| Compound | Functional | Remark | Hole barrier [eV] |
|---|---|---|---|
| FeCo(110)/Bi2Se3(0001) interface | r2SCAN+rVV10 with HSE06 band edges | this method failed a lab check: a barrier's change between two metals on one substrate | 0.68 |
| 1L PbI2 on a Ga(010) electrode | r2SCAN+rVV10 with HSE06 band edges | this method failed a lab check: a barrier's change between two contacts, against spectra | 2.632 |
| MgTi on amorphous ZrO2 | r2SCAN with HSE06 band edges | a learned potential made the glass; doubtful | 4.34 |
| largely disordered Al3Ru on amorphous HfO2 with 4.5 O/nm² between them | r2SCAN with HSE06 band edges | a learned potential made the glass; doubtful | 4.258 |